At the optB88-vdW level, Bi6TeSe5 (P3m1, trigonal) shows a cell volume of 389.5 Å³, a number of atoms in the cell of 12 and a volume per atom of 32.46 Å³.
At the mBEEF level, MgZn2S2Te (P3m1, trigonal) shows a unit cell volume (Z = 1) of 143.0 Å³.
At the DFT (PBEsol) level, K2NaIrH6 (Fm-3m, cubic) shows a unit cell volume (Z = 4) of 510.4 Å³ and a volume per atom of 12.76 Å³.
According to r²SCAN+D3(BJ), ZrTeSe4 (P2/m) has a conventional cell volume of 161.0 Å³ and a number of formula units Z of 1.
According to DFT (r2SCAN), Sn (P63/mmc) has a unit cell volume (8 atoms) of 282.8 Å³.
According to DFT (PBE), TaNbN2 (P-6m2, hexagonal) has a volume of the unit cell of 42.80 Å³ and a number of atoms in the cell of 4.
At the DFT (PBEsol) level, YVS4 (I41/a, tetragonal) shows a cell volume of 502.8 Å³, a number of atoms in the cell of 24 and a volume per atom of 20.95 Å³.
According to DFT (r2SCAN), BaTaO3 (Pm-3m, cubic) has a conventional cell volume (Z = 1) of 68.71 Å³.
According to DFT (PBE), NaLiNb2O6 (R3, rhombohedral) has a unit-cell volume (hexagonal axes) of 370.6 Å³ and a number of atoms in the cell of 30.
At the vdW-DF-cx level, Zn4SSe2Te (Pmm2, orthorhombic) shows a unit cell volume of 185.1 Å³ and a number of formula units Z of 1.
According to TM, HfZr2 (P6/mmm) has a volume of the unit cell of 66.86 Å³, a number of atoms in the cell of 3 and a volume per atom of 22.29 Å³.
According to DFT (r2SCAN), BaZn2Sb2 (Pnma) has a conventional cell volume (Z = 4) of 558.4 Å³.